First-principles data

Within RPA@r2SCAN, NaLiMgCoF6 (R3) is found to have an energy of mixing from Li2MgCoF6 and Na2MgCoF6 in the R3 structure of 22.94 meV/atom.